{"formula": "tetragonal CeVO4", "sg": "I4_1/amd, no. 141", "xc": "DFT (r2SCAN)", "cell volume (24 atoms) [Å³]": 346.8}
{"formula": "Al5P2As3", "sg": "Imm2", "xc": "DFT (PBEsol)", "unit-cell volume [Å³]": 438.0, "number of atoms in the cell": 20}
{"formula": "tetragonal AgLaRu2Ge2", "sg": "P4mm, no. 99", "xc": "rMS-RPBEl", "conventional cell volume (Z = 1) [Å³]": 115.2}
{"formula": "orthorhombic Rh2PtCu3", "sg": "Amm2, no. 38", "xc": "r²SCAN+SOC", "unit cell volume (12 atoms) [Å³]": 156.0}
{"formula": "BiAlO3", "sg": "Cm", "xc": "SevenNet-0 (machine-learned potential)", "unit cell volume [Å³]": 123.7, "number of atoms in the cell": 10, "volume per atom [Å³]": 12.37}
{"formula": "A15 Ta3Si", "sg": "Pm-3n", "xc": "BLYP", "unit cell volume [Å³]": 140.3, "number of atoms in the cell": 8}
{"formula": "trigonal TlSb2O6", "sg": "P-31m, no. 162", "xc": "DFT (r2SCAN)", "unit cell volume [Å³]": 127.4, "number of atoms in the cell": 9}
{"formula": "tetragonal CsKCu2C4", "sg": "P4/mmm, no. 123", "xc": "hybrid DFT (HSE06)", "unit cell volume [Å³]": 425.4, "number of formula units Z": 2}
{"formula": "tetragonal XeCl2", "sg": "I4/mmm, no. 139", "xc": "SevenNet-0+D3(BJ) (machine-learned potential)", "remark": "doubtful: it relaxed to a cell whose proportions differ from the given one's by over 8%", "volume of the unit cell (6 atoms) [Å³]": 252.1}
{"formula": "rhombohedral Be2CdZn2S5", "sg": "R3m, no. 160", "xc": "DFT (PBEsol)", "cell volume V (hexagonal axes, 30 atoms) [Å³]": 543.6}
{"formula": "RhSb", "sg": "P213", "xc": "DFT (r2SCAN)", "unit cell volume [Å³]": 148.8, "number of atoms in the cell": 8}
{"formula": "hexagonal KTlPb", "sg": "P6_3/mmc, no. 194", "xc": "hybrid DFT (HSE06)", "conventional cell volume (Z = 2) [Å³]": 248.2}